* Hg2Zn2S3Te (space group R3m), +1% biaxial strain in the (11-20) plane: HSE06 calculated band gap Eg 0.00 eV
* Sc3Si5 (space group Fdd2), (101) surface, ending in half a plane of Si over 2 Si: r2SCAN WF 4.06 eV
* C5H5Cs (space group Pnma): r2SCAN+rVV10 and r2SCAN electron polaron coupling constant α 3.54, e⁻ polaron binding energy 79 meV, polaron effective mass m*p (electron) 3.6 m₀, mean LO phonon frequency ωLO 22 meV
* Mg2Si (space group Fm-3m): the study of doping limits (r2SCAN, against HSE06's band edges) EC − EF at the n-type doping limit -0.67 eV, p-type Fermi-level pinning energy above the valence-band maximum -0.31 eV, min(n-type doping limit below CBM, p-type doping limit above VBM) -0.67 eV
* Rb2Y4Cu4S9 (space group C2/m): r2SCAN conduction-band effective mass along b 0.32 m₀, electron effective mass along the a axis 1.1 m₀
* Zr-Ta-Al compound ZrTa2Al (space group P4mm): r2SCAN Vzz(Zr) -1.06 ×10²¹ V/m², quadrupole asymmetry parameter for zirconium 0.00, size of the Zr NMR quadrupolar coupling CQ 4.52 MHz, highest zero-field quadrupole resonance frequency of the Zr nuclei 1.36 MHz, Vzz(Al) -0.94 ×10²¹ V/m², quadrupole asymmetry parameter for aluminum 0.00
* CoIrSb2 (space group P-3m1): r2SCAN size of the Sb NMR quadrupolar coupling CQ 97.2 MHz, highest zero-field quadrupole resonance frequency of the Sb nuclei 29.1 MHz
* C34H28N6O2 (space group P-1): r2SCAN+rVV10 distance between the nearest carbon and hydrogen atoms 1.08 Å, distance between the nearest carbon and nitrogen atoms 1.33 Å, distance between the nearest carbon and oxygen atoms 1.35 Å
* C12H16Cl2CuN4O8 (space group P-1): HSE06 calculated band gap Eg 4.06 eV
* K2NiF4-type C2S, vacancy on the O sublattice, 4c site (0, 0.5, 0), most favorable growth conditions for this defect: r2SCAN with HSE06 band edges (remark: further charges may be stable) energy of formation for net charge +2 with the electron chemical potential at the VBM -5.64 eV, energy of formation for net charge +1 with the electron chemical potential at the VBM -2.34 eV, energy of formation for net charge 0 with the electron chemical potential at the VBM 1.35 eV
* TiGe2O6 (space group C2/c): r2SCAN Vzz(Ti) -2.68 ×10²¹ V/m², quadrupole asymmetry parameter for titanium 0.71, size of the Ti NMR quadrupolar coupling CQ 16.0 MHz, highest zero-field quadrupole resonance frequency of the Ti nuclei 3.24 MHz, Vzz(Ge) 3.01 ×10²¹ V/m², quadrupole asymmetry parameter for germanium 0.49
* Mg-Rh-Sn compound Mg2RhSn2 (space group C2/m): r2SCAN shear modulus G 17.8 GPa, modulus of elasticity in tension 48.8 GPa, Poisson ratio 0.37, crystal density 6.03 g/cm³, bulk modulus 61.9 GPa, universal anisotropy index A^U 1.7
* CoTa2Se6 (space group P-1): r2SCAN+rVV10 monolayer total magnetic moment 0.90 μB per formula unit, out-of-plane distance between a layer's outermost nuclei 3.77 Å, basal spacing of the crystal 6.28 Å, shortest distance between atoms in adjacent layers 3.50 Å
* amorphous Fe0.3Co0.27Cr0.27Nb0.16: r2SCAN (remark: a learned potential made the glass; some cells are partly ordered) volumetric mass density 7.85 g/cm³
* Al2Te2S (space group Cc), Ge-on-Al substitution: the study of a defect in HSE06 (with r2SCAN+rVV10's lattice and size correction) germanium donor binding energy below the conduction band edge with the HSE06 hybrid functional 1.52 eV, EA − E_VBM of the defect (HSE06) 1.92 eV, min(ET − EV, EC − ET) for the deepest defect level in HSE06 1.52 eV
* LiAgInF5 (lithium silver indium fluoride) (space group C2/c): r2SCAN effective mass of electrons 0.59 m₀
* VPd5Au4 (space group P4/mmm): r2SCAN Drude plasma energy ħΩ_p 4.60 eV, rms band velocity at the Fermi level 4.52 ×10⁵ m/s, ρλ 11.8 ×10⁻¹⁶ Ω m², lowest plasma frequency ωp 2.83 eV, maximum plasma energy ħω_p 5.27 eV, resistivity–mean free path product along the best axis 8.95 ×10⁻¹⁶ Ω m²
* Mo-Mn-Al compound MoMn4Al (space group F-43m): r2SCAN electron occupation of the 4d subshell per molybdenum atom 5.5, centroid of the occupied Mo 4d PDOS (EF = 0) -2.20 eV, electron occupation of the 3d subshell per manganese atom 5.8, centroid of the occupied Mn 3d PDOS (EF = 0) -2.76 eV, electron occupation of the 3p subshell per aluminum atom 2.6, centroid of the occupied Al 3p PDOS (EF = 0) -3.58 eV
* Pd-In-Ga compound Pd2InGa5 (space group Immm): r2SCAN width of the hyperbolic frequency range 0.00 eV, average interband ε₂ between 800 and 2500 nm 52
* disilicon tritelluride (space group P-31m): r2SCAN+rVV10 high-frequency edge of the phonon DOS 492 1/cm, average phonon wavenumber 162 1/cm, ΘD from the first moment of the phonon DOS 312 K, width of the largest phonon bandgap 128 1/cm, zero-point energy 30.2 meV per atom, specific heat at constant volume at 298 K 0.265 kJ/(kg K)
* IrTeBr (space group C2/m): DSH calculated band gap Eg 1.60 eV
* SiO2(110) (I-42d) on top of BaS(100): r2SCAN+rVV10 shortest nearest-neighbour distance across the interface 2.09 Å
* GaAlSb2 (gallium aluminum antimonide) (space group P-4m2): r2SCAN dimensionless Fröhlich hole–LO-phonon coupling strength 0.088, Fröhlich α for electrons 0.055
* Ti-Zn-Ga compound TiZn3Ga3 (space group R-3m): r2SCAN wavelength of the reflectance dip 750 nm, reflectance at the dip 50 %